Calculated properties

Nb8Ni3Pt (space group I4mm) was studied in DFT (PBEsol), where its E_f equals -0.18 eV atom⁻¹.
Within r²SCAN+D3(BJ), SnZr2S3Se3 (space group R3) is found to have an E_f of -1.26 eV atom⁻¹.
Within optPBE-vdW, MgRuCuZn (space group Pmmm) is found to have an E_f of -0.10 eV atom⁻¹.
Zr4Ru2In5 (space group P2/m) was studied in r2SCAN meta-GGA, where its E_f equals -0.47 eV atom⁻¹.
Within r2SCAN meta-GGA, Mg3Hg2O5 (space group I4/mmm) is found to have an E_f of -1.78 eV atom⁻¹.
LaV6Sn6 (space group P6/mmm) was studied in SevenNet-l3i5 (machine-learned potential), where its E_f equals -0.20 eV atom⁻¹.
Within r2SCAN meta-GGA, SrPt2Ge (space group Pnma) is found to have an E_f of -0.82 eV atom⁻¹.
Pd4Sn2BiSb (space group F222) was studied in HSE06 hybrid DFT (remark: doubtful: it includes the strain energy of another functional's geometry), where its E_f equals -0.33 eV atom⁻¹.
Within TPSS, HfTiAl (space group P63/mmc) is found to have an E_f of -0.25 eV atom⁻¹.
LaAg4In (space group F-43m) was studied in r2SCAN meta-GGA, where its E_f equals -0.29 eV atom⁻¹.
Within r²SCAN+rVV10, BaIn2Br6 (space group R3) is found to have an E_f of -1.45 eV atom⁻¹.
Al2Tl2SSe3 (space group P3m1) was studied in optPBE-vdW, where its E_f equals -0.78 eV atom⁻¹.
Within r²SCAN+D4, CdMoTeO6 (space group P-421m) is found to have an E_f of -1.68 eV atom⁻¹.
Ba2SrIrSe6 (space group Fm-3m) was studied in r2SCAN meta-GGA, where its E_f equals -1.19 eV atom⁻¹.
In4PN2Sb (space group Pm) was studied in DFT (PBEsol), where its E_f equals 0.09 eV atom⁻¹.
Ge6Si5C3 (space group Cm) was studied in DFT (PBEsol), where its E_f equals 0.33 eV atom⁻¹.
In10SnS14 (space group Pm) was studied in r2SCAN meta-GGA, where its E_f equals -0.71 eV atom⁻¹.
Al2BP3 (space group I-4m2) was studied in DFT-LDA, where its E_f equals -0.33 eV atom⁻¹.
Mg3Al2N4 (space group C2/c) was studied in r²SCANh, where its E_f equals -1.15 eV atom⁻¹.
Within rVV10, NbSn2Te6 (space group C2/m) is found to have an E_f of -0.15 eV atom⁻¹.
Within r2SCAN meta-GGA, ZnGaSbS (space group R3m) is found to have an E_f of -0.48 eV atom⁻¹.
Ba4ZrAs4 (space group P42/nmc) was studied in r²SCAN+rVV10, where its E_f equals -1.36 eV atom⁻¹.
IrN2Cl4 (space group P-1) was studied in r²SCAN+rVV10, where its E_f equals -0.46 eV atom⁻¹.
Within r²SCAN+rVV10, C10H30N4NiO6 (space group P-1) is found to have an E_f of -0.47 eV atom⁻¹.
Within SevenNet-l3i5 (machine-learned potential), Ba4SiGe (space group R-3m) is found to have an E_f of -0.39 eV atom⁻¹.
Fe2RhPd (space group P4/mmm) was studied in r2SCAN meta-GGA, where its E_f equals -0.13 eV atom⁻¹.
Within MS-B86bl, SrPbCdO2ICl (space group Cm) is found to have an E_f of -1.46 eV atom⁻¹.
Within r2SCAN meta-GGA, NbOsIr (space group I41/amd) is found to have an E_f of -0.45 eV atom⁻¹.
In experiments on FeTiO3 (R-3), the formation enthalpy is -295.55 kcal/mol (298 K). Within BLYP, ilmenite FeTiO3 (space group R-3) is found to have an E_f of -2.34 eV atom⁻¹.
GaAl3N3Sb (space group P3m1) was studied in rVV10, where its E_f equals -0.96 eV atom⁻¹.
Within r2SCAN meta-GGA, Hg2PbS3 (space group P-3m1) is found to have an E_f of -0.26 eV atom⁻¹.
Sn3S2I2 (space group C2/m) was studied in r2SCAN meta-GGA, where its E_f equals -0.54 eV atom⁻¹.